Computed values

- zircon-type HfSiO₄, interstitial carbon (Cᵢ) diffusion, net charge +4: RPA+ on r2SCAN's orbitals (remark: this method missed its lab check) migration barrier along [0 0 1] 2.20 eV
- HfO2, N migration by the interstitial mechanism, polar orthorhombic, charge -3: HSE06 (remark: r2SCAN's barrier changed by -0.35 eV from the smaller supercell to the larger, so it may not be converged in the cell's size; r2SCAN's value in the smaller cell, where this and the later corrections are taken, differs from the larger cell's by 0.34 eV; this method missed its lab check) migration barrier along [0 0 1] 1.33 eV
- zinc-blende ZnTe, interstitial chlorine (Clᵢ) diffusion, singly negative: CCSD(T) embedded in RPA+ (remark: this method missed its lab check) migration barrier in all three dimensions 1.04 eV
- zinc-blende AlAs [F-43m], interstitial aluminum (Alᵢ) diffusion, ion charge: 3, path: the easiest: r2SCAN on a learned potential's paths migration barrier Em 1.09 eV
- zinc-blende BN [F-43m], interstitial tin (Snᵢ) diffusion, doubly positive: HSE06 energy barrier for three-dimensional migration 7.03 eV
- LaYAsS [R3m], S migration by the vacancy mechanism, path: the easiest: r2SCAN+rVV10 on a learned potential's paths migration barrier Em 3.07 eV
- zinc-blende CdTe, interstitial hydrogen (Hᵢ) diffusion, singly negative: RPA+ on r2SCAN's orbitals (remark: this method missed its lab check) migration barrier in all three dimensions 0.77 eV
- γ-Ca₂GeO₄, calcium vacancy diffusion, ion charge: 2, path: the easiest: HSE06 on a learned potential's paths migration barrier Em 1.03 eV
- zinc-blende ZnSe, interstitial boron (Bᵢ) diffusion, singly positive: r²SCAN (remark: this method missed its lab check) migration barrier in all three dimensions 0.58 eV
- 4H-SiC, interstitial fluorine (Fᵢ) diffusion, singly negative: RPA+ on r2SCAN's orbitals (remark: this method missed its lab check) energy barrier for diffusion within the (0 0 1) plane 2.72 eV
- CaF2 [Fm-3m], V migration by the interstitial mechanism, fluorite-type, charge +2, unpaired electrons: 3: HSE06 (remark: r2SCAN's barrier changed by -0.35 eV from the smaller supercell to the larger, so it may not be converged in the cell's size) energy barrier for three-dimensional migration 2.33 eV
- rutile GeO₂ [P4₂/mnm], interstitial lanthanum (Laᵢ) diffusion, triply positive: r²SCAN (remark: r2SCAN's barrier changed by -0.31 eV from the smaller supercell to the larger, so it may not be converged in the cell's size; In r2SCAN a form with the displaced host atom further from the guest, or the host further rearranged, lies up to 0.1 eV below the lowest compact form) energy barrier for three-dimensional migration 2.29 eV
- bixbyite Y₂O₃, oxygen vacancy diffusion, doubly positive: RPA+ on r2SCAN's orbitals (remark: not checked against measurements) single-hop energy barrier at the third-shortest hop distance of 3.12 Å 0.54 eV
- Al2O3, H migration by the interstitial mechanism, θ-phase, charge +1: HSE06 (remark: this method missed its lab check) migration barrier along [0 1 0] 0.35 eV
- rhombohedral YOF [R-3m], interstitial platinum (Ptᵢ) diffusion, net charge 0: r²SCAN migration energy barrier Em parallel to the (0 0 1) plane 1.50 eV, upper bound on the 3D migration barrier 1.94 eV
- bixbyite In₂O₃ [Ia-3], interstitial calcium (Caᵢ) diffusion, doubly positive: HSE06 energy barrier for three-dimensional migration 1.34 eV
- zinc-blende BAs, diffusion of boron-site germanium via boron vacancies, doubly negative: r²SCAN (remark: this method missed its lab check) migration barrier in all three dimensions 3.82 eV
- wurtzite GaN, interstitial fluorine (Fᵢ) diffusion, singly negative: HSE06 (remark: this method missed its lab check) migration barrier along [0 0 1] 2.05 eV
- TiO2 [P42/mnm], Sc migration by the vacancy mechanism, rutile, on Ti's site, paired with a vacancy of Ti, charge -5: r²SCAN (remark: The guest and the vacancy have formal charges of one sign, so they may repel, and be kept together only by the definition) energy barrier for three-dimensional migration 1.94 eV, highest saddle-point energy for solute jumps 1.94 eV
- α-SnS [Pnma], S migration by the vacancy mechanism, charge: -2, path: the easiest: r2SCAN+rVV10 on a learned potential's paths migration barrier Em 0.66 eV
- Mn2Sc2O7 [Fd-3m], Sc migration by the interstitial mechanism, charge: 3, path: the easiest: HSE06 on a learned potential's paths migration barrier Em 1.34 eV
- B27-TiB, boron vacancy diffusion, path: the easiest: r2SCAN on a learned potential's paths migration barrier Em 1.79 eV
- ordered W₀.₅Mo₀.₅ [Fd-3m], molybdenum vacancy diffusion, path: the easiest: r2SCAN on a learned potential's paths migration barrier Em 1.59 eV
- monoclinic ZrO₂, interstitial iron (Feᵢ) diffusion, triply positive, unpaired electrons: 3: RPA+ on r2SCAN's orbitals (remark: If the spin changes on the way, to 5 unpaired electrons, the barrier in r2SCAN could be as low as 2.87 eV; If the spin changes on the way, to 5 unpaired electrons, the barrier in HSE06 could be as low as 2.59 eV; this method missed its lab check) migration barrier along [1 0 1] 3.10 eV